Simulation summary

According to Boltzmann equation in r2SCAN+U, cadmium nickel palladium oxide (CdNiPd2O6) (Cmmm, no. 65) (temperature: 300) has an isotropically averaged lattice contribution to the thermal conductivity at 300 K (DFT+U, r2SCAN functional) of 33.8 W/m·K, a lowest directional κL at 300 K (r2SCAN+U, phonon BTE) of 29.44 W/m·K, a κL,max/κL,min at 300 K from the r²SCAN+U phonon BTE of 1.38, a r2SCAN+U BTE mode-averaged phonon linewidth normalized by frequency at 300 K of 0.62 % and a proportion of κ_lat due to intermode phonon tunnelling at 300 K (Boltzmann transport, r²SCAN+U) of 0.58 %.